{"compound": "triclinic silver cobalt fluoride (AgCoF4)", "space_group": "P-1", "method": "r2SCAN+U", "energy above the convex hull [meV/atom]": 62, "theoretical density [g/cm^3]": 4.92}
{"compound": "trigonal cesium actinium niobium oxide (Cs3AcNb2O8)", "space_group": "P-3m1", "method": "DFT-r2SCAN", "energy above the convex hull [meV/atom]": 10, "cohesion energy [eV/atom]": 5.75, "theoretical density [g/cm^3]": 5.00, "heat of formation with spin-orbit effects included [eV/atom]": -2.814}
{"compound": "cubic NbSBr", "space_group": "F-43m", "method": "DFT-r2SCAN", "energy above the convex hull [meV/atom]": 14, "cohesion energy [eV/atom]": 4.83, "theoretical density [g/cm^3]": 4.93}
{"compound": "KAg2YBr6", "space_group": "R3", "method": "r2SCAN+rVV10", "energy above the convex hull [meV/atom]": 41, "cohesion energy [eV/atom]": 3.45, "theoretical density [g/cm^3]": 4.47}
{"compound": "orthorhombic ZrOF2", "space_group": "Pnna", "method": "DFT-r2SCAN", "energy above the convex hull [meV/atom]": 123, "cohesion energy [eV/atom]": 6.38, "theoretical density [g/cm^3]": 3.36}
{"compound": "monoclinic sodium neodymium terbium sulfide (Na3NdTb2S6)", "space_group": "C2/m", "method": "DFT-r2SCAN", "remark": "4f levels left out", "energy above the convex hull [meV/atom]": 3, "theoretical density [g/cm^3]": 4.28}
{"compound": "orthorhombic sodium lithium manganese chloride (NaLiMnCl4)", "space_group": "Imma", "method": "r2SCAN+U", "energy above the convex hull [meV/atom]": 15, "theoretical density [g/cm^3]": 2.39}
{"compound": "KMgAsO4·6H2O", "space_group": "Pmn21", "method": "r2SCAN+rVV10", "energy above the convex hull [meV/atom]": 22, "cohesion energy [eV/atom]": 3.86, "theoretical density [g/cm^3]": 2.14}
{"compound": "rhombohedral sodium iridium fluoride (NaIrF6)", "space_group": "R-3", "method": "DFT-r2SCAN", "energy above the convex hull [meV/atom]": 0.0, "cohesion energy [eV/atom]": 3.76, "theoretical density [g/cm^3]": 4.71, "heat of formation with spin-orbit effects included [eV/atom]": -2.110}
{"compound": "triclinic C28H22Cl4O4", "space_group": "P-1", "method": "r2SCAN+rVV10", "energy above the convex hull [meV/atom]": 214, "cohesion energy [eV/atom]": 5.07, "theoretical density [g/cm^3]": 1.66}
{"compound": "rhombohedral yttrium iron fluoride (YFeF6)", "space_group": "R-3", "method": "r2SCAN+U", "energy above the convex hull [meV/atom]": 57, "theoretical density [g/cm^3]": 3.39}
{"compound": "monoclinic MnGeI4", "space_group": "C2/m", "method": "r2SCAN+U+rVV10", "energy above the convex hull [meV/atom]": 1, "theoretical density [g/cm^3]": 5.05, "heat of formation with spin-orbit effects included [eV/atom]": -0.560}
{"compound": "Ag2HgSnSe2S2", "space_group": "C2", "method": "r2SCAN+rVV10", "energy above the convex hull [meV/atom]": 29, "cohesion energy [eV/atom]": 3.04, "theoretical density [g/cm^3]": 6.11, "heat of formation with spin-orbit effects included [eV/atom]": -0.276}
{"compound": "Lu2S2BrCl", "space_group": "Pmm2", "method": "r2SCAN+rVV10", "energy above the convex hull [meV/atom]": 1, "cohesion energy [eV/atom]": 5.37, "theoretical density [g/cm^3]": 5.58}
{"compound": "monoclinic praseodymium tantalum oxide (Pr5Ta2O12)", "space_group": "C2/m", "method": "DFT-r2SCAN", "remark": "4f levels left out", "energy above the convex hull [meV/atom]": 22, "theoretical density [g/cm^3]": 7.21, "total mag. moment w/o 4f contribution [μB per formula unit]": 0.00, "heat of formation with spin-orbit effects included [eV/atom]": -3.465}
{"compound": "LaInOSe2", "space_group": "Aem2", "method": "DFT-r2SCAN", "energy above the convex hull [meV/atom]": 0.0, "cohesion energy [eV/atom]": 4.90, "theoretical density [g/cm^3]": 6.13}
{"compound": "half-Heusler VCoGe", "method": "DFT-r2SCAN", "energy above the convex hull [meV/atom]": 0.0, "cohesion energy [eV/atom]": 4.80, "theoretical density [g/cm^3]": 7.41}
{"compound": "Ca3Hf2ZrN6", "space_group": "C2/m", "method": "DFT-r2SCAN", "energy above the convex hull [meV/atom]": 1, "cohesion energy [eV/atom]": 6.25, "theoretical density [g/cm^3]": 6.90, "heat of formation with spin-orbit effects included [eV/atom]": -1.799}
{"compound": "triclinic C14H14N12O6Zn", "space_group": "P-1", "method": "r2SCAN+rVV10", "energy above the convex hull [meV/atom]": 254, "cohesion energy [eV/atom]": 4.86, "theoretical density [g/cm^3]": 1.90}
{"compound": "reedmergnerite (NaSi3BO8)", "method": "DFT-r2SCAN", "energy above the convex hull [meV/atom]": 0.0, "cohesion energy [eV/atom]": 6.25, "theoretical density [g/cm^3]": 2.78, "experimental value": "density 2.78 g/cm³ (reedmergnerite)"}
{"compound": "Na2LaHoTe4", "space_group": "P2/m", "method": "r2SCAN+rVV10", "remark": "4f levels left out", "energy above the convex hull [meV/atom]": 9, "theoretical density [g/cm^3]": 5.51, "heat of formation with spin-orbit effects included [eV/atom]": -1.581}
{"compound": "tetragonal Y2MnO4(AsO4)", "space_group": "I-4m2", "method": "r2SCAN+U", "energy above the convex hull [meV/atom]": 67, "theoretical density [g/cm^3]": 4.61}
{"compound": "trigonal Gd2H2IBr3", "space_group": "P3m1", "method": "r2SCAN+rVV10", "energy above the convex hull [meV/atom]": 4, "cohesion energy [eV/atom]": 4.04, "theoretical density [g/cm^3]": 5.99, "heat of formation with spin-orbit effects included [eV/atom]": -1.641}
{"compound": "rhombohedral ThHTeI", "space_group": "R3m", "method": "r2SCAN+rVV10", "energy above the convex hull [meV/atom]": 0.0, "cohesion energy [eV/atom]": 4.42, "theoretical density [g/cm^3]": 7.14, "heat of formation with spin-orbit effects included [eV/atom]": -1.250}